1. Fm-3m Cu(100) on P63/mmc NiSb(10-10): r²SCAN+rVV10 work of interfacial separation 1.93 J/m², shortest interatomic distance across the interface 2.49 angstrom, ΔΦ (film relative to the substrate) -0.178 eV
2. CdMg<sub>23</sub>Sr<sub>6</sub> in Fm-3m: r2SCAN meta-GGA volume 28.1 Å³/atom